| Compound | Symmetry | Functional | Result |
|---|---|---|---|
| Al<sub>2</sub>Ga<sub>3</sub>N<sub>5</sub> | R3m | GGA-PBEsol | unit cell volume (hexagonal axes) 330.3 Å³; number of atoms in the cell 30 |
| TaTlS<sub>2</sub> | P6<sub>3</sub>/mmc | r²SCAN | cell volume V (8 atoms) 178.4 Å³ |
| HgPb<sub>4</sub>STe<sub>4</sub> | R3m | r²SCAN | volume of the unit cell (hexagonal axes, Z = 3) 952.5 Å³ |
| Ba7SrPb2Te10 | Amm2 | PET-MAD-S 1.6 (machine-learned potential) | conventional cell volume 1654 Å³; number of formula units Z 2 |
| Fe<sub>2</sub>SrP<sub>4</sub> | I4/mmm | r²SCAN | unit-cell volume 233.1 Å³; number of formula units Z 2; volume per atom 16.65 Å³ |
| SrNiGe3 | I4mm | r2SCAN+rVV10 | conventional cell volume 187.6 Å³; number of atoms in the cell 10; volume per atom 18.76 Å³ |
| AlPt<sub>3</sub> | Pm-3m | revPBE | unit cell volume (4 atoms) 60.71 Å³ |
| Pt<sub>2</sub>NbCd | P4/mmm | r2SCAN-L | unit cell volume (Z = 1) 68.00 Å³ |
| C<sub>14</sub>H<sub>15</sub>BrO | P2<sub>1</sub> | r2SCAN+rVV10 | cell volume V 581.6 Å³; number of formula units Z 2 |
| B<sub>2</sub>NSb | R3m | WC | cell volume (hexagonal axes, 12 atoms) 142.3 Å³; volume per atom 11.86 Å³ |
| La5Ru3Al2 | I213 | r²SCAN | unit cell volume (Z = 4) 985.6 Å³ |
| MoW<sub>5</sub>NbTa | R3m | PET-OMat-S (machine-learned potential) | unit cell volume (hexagonal axes, 24 atoms) 397.7 Å³ |
| BaPb3 | R-3m | DFT-LDA | unit cell volume (hexagonal axes, Z = 9) 1127 Å³ |
| HgMg<sub>3</sub>O<sub>4</sub> | Imm2 | r²SCAN | conventional cell volume 200.6 Å³; number of formula units Z 2; volume per atom 12.54 Å³ |
| Cu | Im-3m | EAM (force field) | cell volume 24.36 Å³; number of atoms in the cell 2; volume per atom 12.18 Å³ |
| Ga2AlPAs2 | I-4m2 | PET-MAD-S 1.6 (machine-learned potential) | conventional cell volume (Z = 2) 263.6 Å³; volume per atom 21.97 Å³ |
| In2NI | P-6m2 | DFT-LDA | unit cell volume (8 atoms) 211.9 Å³ |
| C<sub>11</sub>H<sub>18</sub>INO | P-1 | r2SCAN+rVV10 | cell volume (64 atoms) 583.0 Å³ |
| VPa<sub>2</sub>S<sub>6</sub> | P2<sub>1</sub>/c | r2SCAN+rVV10 | cell volume 361.1 Å³; number of atoms in the cell 18 |
| tritin tetroxide | P2<sub>1</sub>/c | r2SCAN+rVV10 | unit cell volume (28 atoms) 448.8 Å³; volume per atom 16.03 Å³ |
| AlAu<sub>2</sub> | Cmc2<sub>1</sub> | GGA-PBEsol | volume of the conventional unit cell 201.2 Å³; number of formula units Z 4 |
| Mo2ZrS3Te3 | P3m1 | rev-vdW-DF2 | volume of the unit cell (Z = 1) 203.6 Å³; volume per atom 22.62 Å³ |
| D022 Ni<sub>3</sub>V | I4/mmm | r²SCAN | unit cell volume 86.80 Å³; number of atoms in the cell 8 |
| Hg<sub>5</sub>Mn<sub>2</sub> | P4/mbm | MACE-MPA-0 (machine-learned potential) | cell volume V (14 atoms) 308.5 Å³ |